{"compound": "In1 Na1 O8 W2", "space_group": "P2/c", "system": "holes", "method": "r2SCAN+SOC", "Seebeck coefficient at 900 K (doping 1e+18 per cm³) [μV/K]": 836, "Seebeck coefficient at 900 K (doping 1e+19 per cm³) [μV/K]": 638, "Seebeck coefficient at 900 K (doping 1e+20 per cm³) [μV/K]": 440, "Seebeck coefficient at 900 K (doping 1e+21 per cm³) [μV/K]": 244}
{"compound": "Ag2AlBO4", "space_group": "I-4", "system": "electrons", "method": "HSE06+SOC", "Seebeck coefficient at 900 K (doping 1e+18 per cm³) [μV/K]": -522, "Seebeck coefficient at 900 K (doping 1e+19 per cm³) [μV/K]": -326, "Seebeck coefficient at 900 K (doping 1e+20 per cm³) [μV/K]": -146}